DFT results

Within r2SCAN meta-GGA, Zn4Se3S (R3m) (at 300 K) is found to have a lattice thermal conductivity (a) of 16 W/(m K), a lattice thermal conductivity (b) of 16 W/(m K) and a lattice thermal conductivity (c) of 14 W/(m K).

ScIn(AsO4)2 (I-4m2) (at 600 K) was studied in r2SCAN meta-GGA, where its lattice thermal conductivity (a) equals 3.3 W/(m K), its lattice thermal conductivity (b) equals 3.3 W/(m K) and its lattice thermal conductivity (c) equals 3.9 W/(m K).

strontium calcium oxide (Sr₂CaO₃) (P-3m1) (at T = 600 K) was studied in r2SCAN meta-GGA, where its lattice thermal conductivity equals 3.6 W/(m K), its isotopically pure lattice thermal conductivity equals 3.6 W/(m K), its lattice thermal conductivity in 100 nm grains equals 2.8 W/(m K), its lattice thermal diffusivity equals 1.4 mm²/s, its isochoric heat capacity equals 2.50 MJ/(m³ K) and its heat capacity weighted anharmonic linewidth percent of frequency equals 6.4.

Within r²SCAN+rVV10, sodium mercury phosphide (Na₄HgP₂) (R-3m) (at T = 300 K) is found to have a lattice thermal conductivity (a) of 2.6 W/(m K), a lattice thermal conductivity (b) of 2.6 W/(m K) and a lattice thermal conductivity (c) of 2.2 W/(m K).

Within r²SCAN+U, Cr1 Ge1 O6 W1 (P4₂nm) (at T = 300 K) is found to have a lattice thermal conductivity (a) of 25 W/(m K), a lattice thermal conductivity (b) of 25 W/(m K) and a lattice thermal conductivity (c) of 26 W/(m K).

Within r2SCAN meta-GGA, O4 Sc1 Y1 (Cm) (at T = 600 K) is found to have a lattice thermal conductivity (a) of 6.4 W/(m K), a lattice thermal conductivity (b) of 5.7 W/(m K) and a lattice thermal conductivity (c) of 5.2 W/(m K).

nickel gallium sulfide (NiGaS₂) (I2₁2₁2₁) (at T = 300 K) was studied in r2SCAN meta-GGA, where its lattice thermal conductivity equals 3.8 W/(m K), its isotopically pure lattice thermal conductivity equals 3.9 W/(m K), its lattice thermal conductivity in 100 nm grains equals 2.6 W/(m K), its lattice thermal diffusivity equals 1.9 mm²/s, its isochoric heat capacity equals 2.06 MJ/(m³ K) and its heat capacity weighted anharmonic linewidth percent of frequency equals 1.8.

Within r2SCAN meta-GGA, Ge1 O4 Sr2 (P2₁/c) (at T = 300 K) is found to have a lattice thermal conductivity (a) of 1.8 W/(m K), a lattice thermal conductivity (b) of 2.5 W/(m K) and a lattice thermal conductivity (c) of 1.8 W/(m K).

Within r2SCAN meta-GGA, bismuth iridium oxide (Bi₂IrO₆) (Pc) (at T = 300 K) is found to have a lattice thermal conductivity of 2.0 W/(m K), an isotopically pure lattice thermal conductivity of 2.0 W/(m K), a lattice thermal conductivity in 100 nm grains of 1.8 W/(m K), a lattice thermal diffusivity of 0.76 mm²/s, an isochoric heat capacity of 2.60 MJ/(m³ K) and a heat capacity weighted anharmonic linewidth percent of frequency of 4.4.

copper indium aluminum sulfide (CuInAl₄S₈) (R3m) (at T = 600 K) was studied in r2SCAN meta-GGA, where its lattice thermal conductivity (a) equals 2.3 W/(m K), its lattice thermal conductivity (b) equals 2.3 W/(m K) and its lattice thermal conductivity (c) equals 2.7 W/(m K).

potassium zinc arsenide (KZnAs) (P-6m2) (at T = 300 K) was studied in r²SCAN+rVV10, where its lattice thermal conductivity equals 4.3 W/(m K), its isotopically pure lattice thermal conductivity equals 4.4 W/(m K), its lattice thermal conductivity in 100 nm grains equals 3.1 W/(m K), its lattice thermal diffusivity equals 2.8 mm²/s, its isochoric heat capacity equals 1.53 MJ/(m³ K) and its heat capacity weighted anharmonic linewidth percent of frequency equals 1.9.

strontium magnesium fluoride (SrMg₂F₆) (P-31m) (at T = 600 K) was studied in r2SCAN meta-GGA, where its lattice thermal conductivity (a) equals 3.1 W/(m K), its lattice thermal conductivity (b) equals 3.1 W/(m K) and its lattice thermal conductivity (c) equals 2.1 W/(m K).

Within r2SCAN meta-GGA, Li₃VO₄·6H₂O (R3) (at T = 300 K) is found to have a lattice thermal conductivity (a) of 3.0 W/(m K), a lattice thermal conductivity (b) of 3.0 W/(m K) and a lattice thermal conductivity (c) of 2.9 W/(m K).

Within r2SCAN meta-GGA, garnet-type Ca₃Zn₃Te₂O₁₂ (at T = 300 K) is found to have a lattice thermal conductivity of 4.2 W/(m K), an isotopically pure lattice thermal conductivity of 4.5 W/(m K), a lattice thermal conductivity in 100 nm grains of 2.6 W/(m K), a lattice thermal diffusivity of 1.7 mm²/s, an isochoric heat capacity of 2.55 MJ/(m³ K) and a heat capacity weighted anharmonic linewidth percent of frequency of 2.1.

Within r²SCAN+rVV10, barium yttrium copper selenide (BaYCuSe₃) (Cmcm) (at T = 300 K) is found to have a lattice thermal conductivity (a) of 3.3 W/(m K), a lattice thermal conductivity (b) of 1.6 W/(m K) and a lattice thermal conductivity (c) of 1.9 W/(m K).

samarium molybdenum oxide (Sm₂MoO₆) (C2/c) (at T = 300 K) was studied in r2SCAN meta-GGA, where its lattice thermal conductivity (a) equals 2.6 W/(m K), its lattice thermal conductivity (b) equals 2.4 W/(m K) and its lattice thermal conductivity (c) equals 3.3 W/(m K).